{"compound": "Ti5Os4Be", "space_group": "P4/mmm", "method": "r2SCAN", "R(450 nm) [%]": 61, "R(550 nm) [%]": 57, "R(633 nm) [%]": 56, "R(650 nm) [%]": 56}
{"compound": "MgAg3ZnGa", "space_group": "P21/m", "method": "r2SCAN", "R(450 nm) [%]": 74, "R(550 nm) [%]": 76, "R(633 nm) [%]": 80, "R(650 nm) [%]": 81}
{"compound": "AlIr2Hf2", "space_group": "No. 71", "method": "r2SCAN", "R(450 nm) [%]": 40, "R(550 nm) [%]": 39, "R(633 nm) [%]": 53, "R(650 nm) [%]": 54}
{"compound": "Pd2La2Ge", "space_group": "No. 15", "method": "r2SCAN", "R(450 nm) [%]": 43, "R(550 nm) [%]": 52, "R(633 nm) [%]": 54, "R(650 nm) [%]": 54}